DFT results

We ran r2SCAN+rVV10 on In2Se3(10-10) [P6_1] on top of BaSnO3(110) [Pm-3m] and found that its work of separation (WoS) is 0.768 J/m^2, its shortest interatomic distance across the interface is 1.80 Å and its interface dipole Δ is 0.603 eV. We ran HSE on FeAs4(010) (C2/m, no. 12) (11.2 Å thick layer) and found that its maximum spin magnetic moment on a single atom is 3.066 μB.